First-principles data

[r²SCAN+rVV10] C3H4Cl2CuN2S in P21/c: CBM effective mass = 40.00 m₀
[LDA] K2AlGaTe4 in I-42m: CBM effective mass = 0.27 m₀
[r²SCAN+rVV10] Na2B2O4(OH)4·6H2O in P-1: CBM effective mass = 2.20 m₀
[r²SCAN+rVV10] CdZn3S2Se2 in R3m: CBM effective mass = 0.15 m₀
[r²SCAN+rVV10] FrNdCdSe3 in Cmcm: CBM effective mass = 0.28 m₀
[r²SCAN+rVV10] K3HCl2 in Immm: CBM effective mass = 1.20 m₀
[r²SCAN+U] beta-KFeSiO4: CBM effective mass = 26.00 m₀
[r²SCAN+U] Ca3V5O12 in C2/c: CBM effective mass = 7.10 m₀
[TASK] CsRbTlInO4 in P2/m: CBM effective mass = 0.40 m₀
[r²SCAN+rVV10] CuClF4 in P2/c: CBM effective mass = 32.00 m₀
[r²SCAN+rVV10] Fr2NiPo2 in Immm: CBM effective mass = 0.70 m₀
[TASK] BaSrZn4O6 in C2/m: CBM effective mass = 0.35 m₀
[PBEsol] Ag2HfCl2Br4 in C2/m: CBM effective mass = 0.72 m₀
[vdW-DF3-opt1] Y4Hf3Si3O18 in Cm, constrained to the Y4Hf3Ti3O18 lattice: CBM effective mass = 1.08 m₀
[r²SCAN+rVV10] Ba3Sc2O5Br2 in I4/mmm: CBM effective mass = 0.69 m₀
[r²SCAN+rVV10] Cs2PdSb2 in Cmcm: CBM effective mass = 0.70 m₀